First-principles data

We ran SevenNet-0 (machine-learned potential) on Ti2TaVSi4 (Pmm2) (remark: doubtful: it relaxed to a cell whose proportions differ from the given one's by over 8%) and found that its bulk modulus B is 169 GPa.